First-principles data

crystal, symmetry, case, theory, remark, result
monoclinic Ge2SiO6, "C2/c, #15", "aluminum substitutional on silicon, in the growth regime where the defect forms most readily", r2SCAN with HSE06 band edges, further charges may be stable, E_form (EF at midgap) 1.22 eV
monoclinic In6GaBi2, "C2/m, #12", -, r2SCAN+rVV10, -, principal EFG component Vzz at the Ga site 2.96 ×10²¹ V/m²; Ga quadrupolar asymmetry parameter ηQ 0.80; magnitude of the Ga quadrupole coupling constant 12.2 MHz; highest pure quadrupole resonance frequency of gallium 6.73 MHz; principal EFG component Vzz at the Bi site -11.6 ×10²¹ V/m²; Bi quadrupolar asymmetry parameter ηQ 0.80
cubic SrPtGe, "P2_13, #198", -, r²SCAN, -, λe-ph 0.20; relative contribution of the three lowest phonon branches to λ 17 %; superconducting transition temperature 0.00 K; superconducting Tc from anisotropic theory 0.00 K; γ (with electron-phonon mass enhancement) 1.5 mJ/(K² mol of formula units); electronic density of states N(EF) for both spin directions 0.18 per eV per atom
glassy ZnInWOx (Zn:In:W = 61:33:6), -, -, r2SCAN+rVV10, a learned potential made the glass, "cv (harmonic, 100 K) 0.197 J g⁻¹ K⁻¹; cv (harmonic, 150 K) 0.279 J g⁻¹ K⁻¹; cv (harmonic, 200 K) 0.340 J g⁻¹ K⁻¹; cv (harmonic, 250 K) 0.384 J g⁻¹ K⁻¹; cv (harmonic, 300 K) 0.415 J g⁻¹ K⁻¹; cv (harmonic, 400 K) 0.454 J g⁻¹ K⁻¹"
triclinic C14H12Br4, "P-1, #2", -, r2SCAN+rVV10, -, distance to the convex hull 108 meV/atom; E_coh per atom 4.78 eV/atom; mass per unit volume 2.30 g/cm3
Ba3Pt4In4, Immm, -, r²SCAN, -, Im ε_inter at ħω = 0.5 eV 48; Im ε_inter at ħω = 0.75 eV 28; Im ε_inter at ħω = 1 eV 26; Im ε_inter at ħω = 1.25 eV 21; Im ε_inter at ħω = 1.5 eV 16; Im ε_inter at ħω = 2 eV 15
triclinic K2CdPu3O12, "P-1, #2", -, r2SCAN+U, -, distance to the convex hull 84 meV/atom; mass per unit volume 6.14 g/cm3
tetragonal Y2Pt4P3, "I-4m2, #119", -, r²SCAN, -, plasma energy 2.92 eV; rms Fermi velocity ⟨v_F²⟩^(1/2) 4.61 ×10⁵ m/s; interconnect figure of merit ρλ 31.3 ×10⁻¹⁶ Ω m²; minimum unscreened plasma frequency 1.10 eV; maximum plasma frequency 3.49 eV; best-axis ρλ 22.1 ×10⁻¹⁶ Ω m²
rhombohedral SrZr(BO3)2, "R-3, #148", -, r²SCAN, -, "n-type DOS effective mass 4.7 m0; electron effective density of states (Nc) at 300 K 2.6e+20 cm⁻³; energy of the next conduction band above the lowest one 0.20 eV; effective hole mass 2.4 m0; m*_DOS,h 5.1 m0; valence-band effective DOS at 300 K 2.9e+20 cm⁻³"
CoAuS2, P63/mmc, holes, r2SCAN with spin–orbit coupling, "The undoped crystal's own electrons and holes change the coefficient by 10 μV/K or more up to 10¹⁹ per cm³ at 600 K and up to 10²⁰ at 900 K, and the second set's often at heavier doping and lower temperature too. Those values, of which some even have their sign reversed, hang on the gap, and on giving electrons and holes the same relaxation time. r2SCAN usually makes a gap too narrow. HSE06 gives these bands a gap of 1.17 eV", Seebeck coefficient at 600 K and a carrier concentration of 1e+19 cm⁻³ 333 uV/K; Seebeck coefficient at 600 K and a carrier concentration of 1e+20 cm⁻³ 227 uV/K
rhombohedral GdRhH6, "R-3m, #166", -, HSE06, -, B0 79 GPa
Pd4AuTe8, R-3m, -, r2SCAN+rVV10, -, occupation n_4d per Pd atom 9.1; barycentre of the filled part of the Pd 4d band referenced to the Fermi energy -3.87 eV; occupation n_5d per Au atom 9.6; barycentre of the filled part of the Au 5d band referenced to the Fermi energy -4.64 eV; occupation n_5s per Te atom 1.9; barycentre of the filled part of the Te 5s band referenced to the Fermi energy -11.63 eV